[r2SCAN] RuMnHf2 (P4/mmm, no. 123): density = 12.5 g/cm³
[r2SCAN] melt-quenched amorphous W0.74Pt0.19Al0.07 (remark: a learned potential made the glass): density = 18.021 g/cm³, mean coordination = 12.413, mean bond length = 2.843 Å, formation energy = 0.190 eV/atom